With r2SCAN, we obtain for Cu2ZnSiSe2S2 (C2) (at 300 K) a median mean free path (MFP) of heat-conducting phonons of 180 nm, a v_median of heat-carrying phonons of 2.8 km/s and a median τ of heat-carrying phonons of 55 ps.
With r²SCAN+rVV10, we obtain for Y6SnSi2Te3 (#12) a product of resistivity and electron mean free path along the least favourable axis of 91.7 ×10⁻¹⁶ Ω m².
With HSE06, we obtain for ordered Mg0.25Hg0.75As4 (#1) a calculated direct band gap of 1.18 eV.
Calculations on neutral antisite nitrogen on the boron sublattice (N_B) in Ga3BN2As2 (#8) (supercell size: 32 atoms, reference: pure elements) with mBEEF (remark: doubtful: it includes the strain energy of another functional's geometry) yield a formation enthalpy of 4.12 eV.
Calculations on Na2AuZn3 (#166) with r2SCAN yield a ΔEf of -0.19 eV/atom.
With HSE06+BSE, we obtain for rhombohedral KNbO3 (#160) an exciton binding energy (lowest direct state) of 0.726 eV, an energy of the first bright exciton of 4.138 eV and an index of refraction n at a wavelength of 589 nm accounting for electron-hole attraction of 2.327. Experimentally, KNbO3 (Amm2) has a refractive index of 2.3.
With r²SCAN+rVV10 and HSE06, we obtain for EuAl2Cl8 (#13) a highest infrared-active longitudinal optical mode frequency of 544 cm⁻¹.
Calculations on ordered Hf2.5Zr0.5C2 (#12) with r2SCAN yield an interband ε2 at 3 eV of 10 and an interband ε2 at 5 eV of 7.6.
Calculations on Hf6Ge (#57) with r2SCAN yield a ΔEf of -0.16 eV/atom.
With r2SCAN, we obtain for Sc2MgPt9 (#123) a ΔEf of -0.96 eV/atom.
Calculations on K2TaCl6 (I4/mmm) with r²SCAN+rVV10 yield a Ta spin moment magnitude (with SOC) of 0.50 μ_B.
With r2SCAN, we obtain for Ce2PtIn8 (P4/mmm) a magnetic moment of 0.00 Bohr magnetons per atom.
Calculations on iron on the hafnium site (Fe_Hf) in HfS2 (#166) with r²SCAN+rVV10 with HSE06 band edges yield an emission bandwidth at 300 K for electron capture by a center of charge +1 of 0.31 eV.
With r²SCAN with HSE06 band edges, we obtain for crystalline Ta3Pt on amorphous ZrO2 with 2 O/nm² between them (remark: a learned potential made the glass; doubtful) a hole injection barrier of 3.968 eV.
With r2SCAN, we obtain for AgZn3 (#187) a shear elastic modulus of 37.8 GPa, an elastic modulus (E) of 100 GPa, a ν of 0.33, a calculated density of 8.42 g/cm3, a bulk modulus of 97.9 GPa and a universal anisotropy index A^U of 0.34.
Calculations on Ba2NF(01-12) [R-3m]/Al2O3(0001) [R-3c], fit 2 with r²SCAN+rVV10 yield a work of separation of 1.54 J m-2, a shortest interatomic distance across the interface of 1.84 Å and a potential step due to the interface dipole of -1.24 eV.